G0W0@HSE06 run on delafossite AgCrO2 [R-3m], start: HSE06 finished: G₀W₀(HSE06) fundamental gap = 3.43 eV, smallest same-spin direct gap from G0W0 on top of HSE06 = 3.85 eV, CBM spin splitting ΔE_CBM (G₀W₀/HSE06) = 0.00 eV, splitting between majority- and minority-spin valence band edges in HSE06-based G0W0 = 0.00 eV; vs experiment: band gap 1.68 eV
G0W0@HSE06 run on perovskite KNiF3 [#221], start: HSE06 finished: G₀W₀(HSE06) fundamental gap = 8.85 eV, smallest same-spin direct gap from G0W0 on top of HSE06 = 8.87 eV, CBM spin splitting ΔE_CBM (G₀W₀/HSE06) = 0.00 eV, splitting between majority- and minority-spin valence band edges in HSE06-based G0W0 = 0.00 eV; vs experiment: band gap 6.2 eV (cubic perovskite, approximate value)
G0W0@HSE06 run on triclinic MnFeF6 [#2], start: HSE06 finished: G₀W₀(HSE06) fundamental gap = 4.85 eV, smallest same-spin direct gap from G0W0 on top of HSE06 = 5.04 eV, CBM spin splitting ΔE_CBM (G₀W₀/HSE06) = 2.30 eV, splitting between majority- and minority-spin valence band edges in HSE06-based G0W0 = 1.53 eV